Computed values

With DFT-r2SCAN, we obtain for the Sc-Mn-Co compound Sc2Mn3Co (Cmcm) a modulus of rigidity of 59 GPa and a modulus of elasticity in tension of 143 GPa. With DFT-r2SCAN, we obtain for caesium nitrite (CsNO2) (P3_121) a modulus of rigidity of 8 GPa and a modulus of elasticity in tension of 20 GPa. Calculations on Nb2Ni3Si Laves phase with DFT-r2SCAN yield a modulus of rigidity of 119 GPa and a modulus of elasticity in tension of 304 GPa. With DFT-r2SCAN, we obtain for Mn3Co4Sb (manganese cobalt antimonide) (I4/mmm) a modulus of rigidity of 109 GPa, a modulus of elasticity in tension of 276 GPa, a Poisson's ratio ν of 0.26, a density ρ of 8.75 g/cc, a B of 192 GPa and a universal anisotropy index A^U of 0.58.